Task: estimate the r2SCAN with HSE06 band edges result for the hydrogen interstitial in LaSb3O9 (Cmcm) (growth conditions giving the lowest defect formation energy) (remark: further charges may be stable).
Answer: formation energy with the Fermi level at midgap -0.33 eV

Q: What does r2SCAN+rVV10 with HSE06 band edges give for a thulium substitutional on magnesium in Mg4TeSe2S (P-4m2) (Wyckoff site 2g, x = 0, y = 0.5, z = 0.61, growth conditions minimizing the defect's E_form) (remark: further charges may be stable)?
A: The formation energy with the Fermi level at midgap is 0.47 eV.

Q: What does r2SCAN with HSE06 band edges give for a magnesium substitutional on aluminum in ordered In1.5Al0.5O3 (R-3) (Wyckoff position 3b at (0, 0, 0.5), most favourable chemical potential limit for the defect) (remark: further charges may be stable)?
A: The formation energy with the Fermi level at midgap is 1.40 eV.

Q: What does r2SCAN with HSE06 band edges give for the hydrogen interstitial in RbNa2TmF6 (R3) (growth conditions giving the lowest defect formation energy)?
A: The formation energy with the Fermi level at midgap is 0.77 eV.

Task: estimate the r2SCAN+rVV10 with HSE06 band edges result for La on Ca's site in Ca3In2As4 (Pnnm) (site 4g at 0.28 0.2 0, in the growth that favours it most).
Answer: formation energy with the Fermi level at midgap 0.52 eV

Task: estimate the r2SCAN with HSE06 band edges result for a carbon substitutional on nitrogen in wurtzite-derived zinc silicon nitride (4a site at x = 0.11, y = 0.15, z = 0.41, growth conditions giving the lowest defect formation energy).
Answer: formation energy with the Fermi level at midgap 2.01 eV

Q: What does r2SCAN with HSE06 band edges give for a native neodymium interstitial in neodymium metaborate (C2/c) (growth conditions giving the lowest defect formation energy)?
A: The formation energy with the Fermi level at midgap is 6.48 eV.

Q: What does r2SCAN with HSE06 band edges give for a chlorine substitutional on sulfur in YPS (Pnma) (4c site (0.49, 0.25, 0.69), most favorable growth conditions for this defect)?
A: The formation energy with the Fermi level at midgap is -0.12 eV.